| Crystal | Symmetry | Functional | Result |
|---|---|---|---|
| HfTiIr2 | P4/mmm | r2SCAN meta-GGA | energy above hull 94 meV/atom; cohesive energy 7.25 eV/atom; states at Fermi level 0.88 per eV per atom; unenhanced Sommerfeld coefficient 8.24 mJ/(mol K²); density 15.74 g/cm³; formation energy with spin-orbit coupling -0.925 eV/atom |
| La₅Ni₂As | I4/mcm | r2SCAN meta-GGA | energy above hull 75 meV/atom; cohesive energy 4.52 eV/atom; states at Fermi level 0.99 per eV per atom; unenhanced Sommerfeld coefficient 18.72 mJ/(mol K²); density 6.94 g/cm³ |